Within r²SCAN, rhombohedral In₂Au₄MgLa in R3̄m, no. 166 is found to have a plasma frequency of 5.26 eV, an rms band velocity at the Fermi level of 8.04 ×10⁵ m/s, a ρ·λ of 15.0 ×10⁻¹⁶ Ω m², a minimum plasma energy ħω_p of 3.78 eV, a largest principal value of ωp of 5.86 eV and a ρ0λ along the best axis of 12.6 ×10⁻¹⁶ Ω m². tetragonal Al₆PdLa in P4/mmm, no. 123 was studied in r²SCAN, where its real part ε1 of the complex permittivity for 633 nm light equals 1.5 and its ε″(633 nm) equals 26. Within r²SCAN+U, tetragonal Mn₃Sr₄O₈Cl₂ in I4/mmm, no. 139 is found to have an energy above the convex hull of 0.0 meV atom⁻¹ and a volumetric mass density of 4.92 g/cm³. orthorhombic Au₂Pt₂Ba₅ in Cmce, no. 64 was studied in r²SCAN, where its shortest Pt–Pt bond length equals 3.01 Å, its dNN(Ba–Pt) equals 3.31 Å and its dNN(Ba–Au) equals 3.34 Å. Within r²SCAN, YGe3 in Cmcm is found to have a density of electronic states at εF of 0.30 per eV per atom. monoclinic BiCdMgK₃O₆ in C2, no. 5 was studied in HSEsol (remark: doubtful), where its hole eff. mass (directional harmonic avg.) equals 1.824 m_0. I41/amd WB(001) on Immm CsS(011) was studied in r²SCAN+rVV10 with HSE06 band edges (remark: this method failed a lab check: a barrier's change between two metals on one substrate), where its ΦBn equals 2.16 eV and its ΦBp equals 0.54 eV. Within r²SCAN + spin-orbit coupling, triclinic C₂₈H₂₈N₄O₂S₂ in P1̄, no. 2 is found to have a band gap Eg including spin-orbit coupling (r2SCAN) of 2.37 eV.